compound & space group & functional & remark & result \\
\hline
LiBaLuSe3 & Cmcm & r2SCAN+rVV10 & - & total magnetic moment 0.00 μB/formula unit \\
Ni3Ga & Pm-3m & HSE06 & - & net magnetic moment 1.22 μB per formula unit \\
Y$_{3}$Se$_{4}$ & I$\bar{4}$3d, cubic & PBE & - & M$_{tot}$ per f.u. 0.00 Bohr magnetons \\
O3-NaCoO2 & R-3m & r2SCAN+U & - & total spin moment per formula unit 0.00 μB \\
CeReCl7 & P42/mmc & r2SCAN+U & - & total magnetic moment per formula unit 0.03 μB \\
YbS$_{2}$ & Pa$\bar{3}$, cubic & r2SCAN & - & net moment 0.00 μB/formula unit \\
PtCo$_{3}$ & P4/mmm, tetragonal & PBEsol & - & M$_{tot}$ per f.u. 5.37 Bohr magnetons \\
orthorhombic FeZrGe2 & Cmce, No. 64 & r2SCAN & - & magnetic moment 0.00 μB/formula unit \\
VRb$_{2}$PAs & Immm, orthorhombic & PBE & another spin order may be lower & net magnetic moment 2.02 μB per formula unit \\
La12Ni23Rh36Bi & P-6m2 & r2SCAN & - & total spin moment per formula unit 0.00 μB \\
AlSr$_{2}$Ge$_{3}$ & Pnma, orthorhombic & r2SCAN & - & net moment per formula unit 0.00 μB \\
Mn$_{2}$SeTe & P4/mmm, tetragonal & PBEsol & not the ground state & magnetic moment 9.13 μB per formula unit \\